Simulation summary

[r²SCAN+rVV10] Tl2Ac2HfS6 (C2/m, no. 12): mean Bader basin volume (Tl) = 32.5 Å³, mean Bader basin volume (Ac) = 25.0 Å³, mean Bader basin volume (Hf) = 12.6 Å³, mean Bader basin volume (S) = 32.4 Å³
[r2SCAN meta-GGA] Sc4AsTe3 (Cmmm): mean Bader basin volume (Sc) = 12.2 Å³, mean Bader basin volume (As) = 32.1 Å³, mean Bader basin volume (Te) = 37.8 Å³
[r2SCAN meta-GGA] Ge2ON2 (Imm2, no. 44): mean Bader basin volume (Ge) = 8.6 Å³, mean Bader basin volume (O) = 17.2 Å³, mean Bader basin volume (N) = 17.0 Å³
[r²SCAN+rVV10] C8H20O4P2Se5 (P-1, no. 2): mean Bader basin volume (C) = 9.2 Å³, mean Bader basin volume (H) = 7.0 Å³, mean Bader basin volume (P) = 9.1 Å³, mean Bader basin volume (O) = 14.3 Å³, mean Bader basin volume (Se) = 34.3 Å³
[r2SCAN meta-GGA] La2GaAl7 (P4mm, no. 99): mean Bader basin volume (La) = 23.8 Å³, mean Bader basin volume (Ga) = 28.5 Å³, mean Bader basin volume (Al) = 19.1 Å³
[r²SCAN+rVV10] SrPbHgCl6 (P-31c, no. 163): mean Bader basin volume (Sr) = 18.9 Å³, mean Bader basin volume (Pb) = 24.5 Å³, mean Bader basin volume (Hg) = 19.7 Å³, mean Bader basin volume (Cl) = 33.4 Å³
[r²SCAN+U+rVV10] KSrCrCl6 (P-31c, no. 163): mean Bader basin volume (K) = 21.4 Å³, mean Bader basin volume (Sr) = 19.3 Å³, mean Bader basin volume (Cr) = 9.2 Å³, mean Bader basin volume (Cl) = 33.7 Å³
[r2SCAN meta-GGA] Ca4ReN5 (I4, no. 79): mean Bader basin volume (Ca) = 12.0 Å³, mean Bader basin volume (Re) = 11.6 Å³, mean Bader basin volume (N) = 15.7 Å³